## CoAuS2 (R-3m)
DFT-r2SCAN results
quadrupole coupling size (S): 7.54 MHz
highest NQR line (S): 3.77 MHz

## magnesium zirconium antimonide (MgZrSb2) (P-3m1)
r²SCAN+rVV10 results
quadrupole coupling size (Zr): 18.5 MHz
highest NQR line (Zr): 5.55 MHz
field gradient Vzz (Sb): -2.68 ×10²¹ V/m²
field gradient's asymmetry (Sb): 0.00
quadrupole coupling size (Sb): 35.2 MHz
highest NQR line (Sb): 10.6 MHz

## intermetallic BaCuAl2 (Cmcm)
DFT-r2SCAN results
quadrupole coupling size (Cu): 11.1 MHz
highest NQR line (Cu): 6.25 MHz
field gradient Vzz (Al): 1.78 ×10²¹ V/m²
field gradient's asymmetry (Al): 0.38
quadrupole coupling size (Al): 6.30 MHz
highest NQR line (Al): 1.84 MHz

## intermetallic HfCoZn2 (Pmmn)
DFT-r2SCAN results
quadrupole coupling size (Co): 28.1 MHz
highest NQR line (Co): 6.01 MHz
field gradient Vzz (Zn): 3.24 ×10²¹ V/m²
field gradient's asymmetry (Zn): 0.32
quadrupole coupling size (Zn): 9.56 MHz
highest NQR line (Zn): 2.81 MHz